Calculations on a LaZn contact on Si(111) with r2SCAN with HSE06 band edges (remark: this method failed its lab check) yield an n-type Schottky barrier of 0.33 eV and a p-type Schottky barrier of 0.78 eV.
With r2SCAN with HSE06 band edges, we obtain for a La contact on β-Ga$_2$O$_3$(100) (remark: this method failed its lab check) an n-type Schottky barrier of 0.30 eV and a p-type Schottky barrier of 3.89 eV.